At the DFT (r2SCAN) level, BiScZr [No. 139] shows a shear modulus of elasticity of 35 GPa and a Young's modulus of elasticity of 92 GPa. At the DFT (r2SCAN) level, N3PSi [No. 4] shows a shear modulus of elasticity of 118 GPa and a Young's modulus of elasticity of 279 GPa. According to DFT (r2SCAN), CeCoSb2 [No. 129] has a shear modulus of elasticity of 44.2 GPa, a Young's modulus of elasticity of 102 GPa, a Poisson's ratio of 0.16, a crystal density of 7.85 g/cm3, a bulk modulus −V(∂P/∂V) of 48.1 GPa and a universal anisotropy of 0.20. According to DFT (r2SCAN), Nb3Ti5 [No. 25] has a shear modulus of elasticity of 31.4 GPa, a Young's modulus of elasticity of 86.7 GPa, a Poisson's ratio of 0.38, a crystal density of 6.08 g/cm3, a bulk modulus −V(∂P/∂V) of 121 GPa and a universal anisotropy of 0.30. According to r2SCAN+rVV10, AsBa2GaSb [No. 11] has a shear modulus of elasticity of 13.7 GPa, a Young's modulus of elasticity of 35.3 GPa, a Poisson's ratio of 0.29, a crystal density of 5.21 g/cm3 and a bulk modulus −V(∂P/∂V) of 27.3 GPa. According to DFT (r2SCAN), Hf2Mn9Zr [No. 166] has a shear modulus of elasticity of 74.6 GPa, a Young's modulus of elasticity of 171 GPa, a Poisson's ratio of 0.15, a crystal density of 8.34 g/cm3, a bulk modulus −V(∂P/∂V) of 80.2 GPa and a universal anisotropy of 0.05. According to DFT (r2SCAN), AuGa6La [No. 123] has a shear modulus of elasticity of 38.2 GPa, a Young's modulus of elasticity of 99.4 GPa, a Poisson's ratio of 0.30, a crystal density of 7.95 g/cm3, a bulk modulus −V(∂P/∂V) of 83.0 GPa and a universal anisotropy of 0.50. According to DFT (r2SCAN), Ba2La2O12W2Zn [No. 148] has a shear modulus of elasticity of 53.1 GPa, a Young's modulus of elasticity of 138 GPa, a Poisson's ratio of 0.30, a crystal density of 7.60 g/cm3, a bulk modulus −V(∂P/∂V) of 112 GPa and a universal anisotropy of 0.43. At the r2SCAN+rVV10 level, C12H16CuN2O8 [No. 2] shows a shear modulus of elasticity of 9.0 GPa, a Young's modulus of elasticity of 24.6 GPa, a Poisson's ratio of 0.36, a crystal density of 1.90 g/cm3, a bulk modulus −V(∂P/∂V) of 20.2 GPa and a universal anisotropy of 12. According to r2SCAN+rVV10, LaSb3Y2 [No. 71] has a shear modulus of elasticity of 37.4 GPa, a Young's modulus of elasticity of 93.5 GPa, a Poisson's ratio of 0.25, a crystal density of 6.03 g/cm3, a bulk modulus −V(∂P/∂V) of 62.3 GPa and a universal anisotropy of 1.3. At the DFT (r2SCAN) level, Zr4NiZn [I422] shows a shear modulus of elasticity of 15 GPa and a Young's modulus of elasticity of 43 GPa. According to r2SCAN+rVV10, La2Sb4Zn [No. 115] has a shear modulus of elasticity of 33.0 GPa, a Young's modulus of elasticity of 84.2 GPa, a Poisson's ratio of 0.28, a crystal density of 6.93 g/cm3, a bulk modulus −V(∂P/∂V) of 60.7 GPa and a universal anisotropy of 0.74.